When CsCl-type PdIn is calculated with LDA, the reflectance R at λ = 589 nm is 49.97 %, the real part of the complex refractive index at 589 nm is 2.018, the optical extinction coefficient at a wavelength of 589 nm is 2.651, the real part of the complex refractive index at 193 nm is 1.475 and the optical extinction coefficient at a wavelength of 193 nm is 2.165.
We ran HSE06 on Sn5S2SeTe2 [I4mm] and found that its reflectance R at λ = 589 nm is 57.09 %, its real part of the complex refractive index at 589 nm is 4.241, its optical extinction coefficient at a wavelength of 589 nm is 3.473, its real part of the complex refractive index at 193 nm is 1.181 and its optical extinction coefficient at a wavelength of 193 nm is 1.977.
When inverse Heusler Fe2CoSi [F-43m] is calculated with r2SCAN, the reflectance R at λ = 589 nm is 63.47 %, the real part of the complex refractive index at 589 nm is 3.825, the optical extinction coefficient at a wavelength of 589 nm is 4.314, the real part of the complex refractive index at 193 nm is 2.189 and the optical extinction coefficient at a wavelength of 193 nm is 1.827.
We ran r2SCAN on TaNbCo₈Cu₂ [P4̄m2] (2 + 2 superlattice) and found that its reflectance R at λ = 589 nm is 59.04 %, its real part of the complex refractive index at 589 nm is 3.212, its optical extinction coefficient at a wavelength of 589 nm is 3.691, its real part of the complex refractive index at 193 nm is 0.984 and its optical extinction coefficient at a wavelength of 193 nm is 2.262.
When Ba₃SrNi₂Sb₂O₁₂ [P4̄m2] (on the lattice of Ba3SrNi2Bi2O12) is calculated with PBEsol (remark: doubtful: two programs disagree under PBEsol), the reflectance R at λ = 589 nm is 29.07 %.
We ran N12-SX on MgSnS₂ [P4/nmm] and found that its reflectance R at λ = 589 nm is 35.38 %, its real part of the complex refractive index at 589 nm is 3.914, its real part of the complex refractive index at 193 nm is 2.322 and its optical extinction coefficient at a wavelength of 193 nm is 1.714.
When AuAgPd₆In₄ [P3m1] (on the lattice of AuAgCu6In4) is calculated with PBEsol, the reflectance R at λ = 589 nm is 60.92 %, the real part of the complex refractive index at 589 nm is 1.635, the optical extinction coefficient at a wavelength of 589 nm is 3.129, the real part of the complex refractive index at 193 nm is 1.658 and the optical extinction coefficient at a wavelength of 193 nm is 1.647.
We ran r2SCAN on ZnO [P3m1] (+1.2% biaxial strain in the (0001) plane) and found that its reflectance R at λ = 589 nm is 12.49 %, its real part of the complex refractive index at 589 nm is 2.038, its optical extinction coefficient at a wavelength of 589 nm is 0.294, its real part of the complex refractive index at 193 nm is 2.011 and its optical extinction coefficient at a wavelength of 193 nm is 0.434. When unstrained ZnO (wurtzite, P63mc) is measured, the refractive index is 2 (300 K).